First-principles data

* HfMn2AsP (space group P4/mmm), 1 + 1 superlattice: PBEsol energy of formation -0.63 eV/atom
* Sc2WO6 (space group P42/mnm), temperature: 300: Boltzmann equation in the hybrid HSE06 mean lattice thermal conductivity at 300 K by the Boltzmann equation in HSE06 9.81 W/(m K), lattice thermal conductivity in its worst direction at 300 K by the Boltzmann equation in HSE06 9.32 W/(m K), ratio of the best direction's lattice thermal conductivity to the worst's at 300 K by the Boltzmann equation in HSE06 1.08, mean width of the phonons, as a share of their frequency, at 300 K by the Boltzmann equation in HSE06 2.38 %, share of the lattice thermal conductivity that is tunnelling between modes at 300 K by the Boltzmann equation in HSE06 6.54 %
* Mg30CdZnO32 (space group P4/mmm), at 300 K: r²SCAN frequency below which heat is carried in 100 nm grains (50%) 173 cm-1, frequency below which heat is carried in 100 nm grains (90%) 372 cm-1
* Cs3AuBr2 (space group I4/mmm): HSE06 lowest optical phonon at the zone centre (negative if imaginary) 18.80 cm⁻¹
* rutile TiO2 (space group P42/mnm), Mg on Ti's site next to Mg on Ti's site: HSE06 (remark: sensitive to the host's soft mode; Mg_Ti–Mg_Ti(-4) may not be converged) binding energy (positive if they attract) (Mg_Ti(-2) + Mg_Ti(-2) → Mg_Ti–Mg_Ti(-4)) -0.04 eV
* Ta3Nb4Co6 (space group R-3m): r²SCAN theoretical band gap 0.00 eV
* CaBr2·4H2O (space group P-1): r2SCAN+rVV10 shifted to the HSE06 gap onset of direct absorption at 1 per μm 5.88 eV, theoretical onset above band gap 0.09 eV, onset of direct absorption at 10 per μm 6.81 eV, direct absorption at 589 nm 0.00 per μm, efficiency of an ideal solar cell 0.5 μm thick by direct absorption 0.0 %
* NaAlH2 (space group Pm): r²SCAN nearest neighbours (Al–H) 1.65 Å, nearest neighbours (Na–H) 2.21 Å
* Y3PdO6 (space group R-3): r²SCAN gap slope with pressure -20.8 meV/GPa, theoretical gap slope with log volume 3.07 eV, theoretical least direct gap slope with log volume 3.07 eV, log moment slope with log volume 0.12, hydrostatic bulk modulus 148 GPa
* LiFeO3 (space group R-3): SOGGA (remark: doubtful: it includes the strain energy of another functional's geometry) energy of formation -1.45 eV/atom
* Ag4SiO4 (space group P42/n), P_Si: HSE06 (remark: further charges may be stable) transition level above valence band (+1/0) 1.71 eV, transition level below conduction band (+1/0) 0.14 eV
* MgLaPd2Al (space group I-4m2): HSE06 lowest optical phonon at the zone centre (negative if imaginary) 83.98 cm⁻¹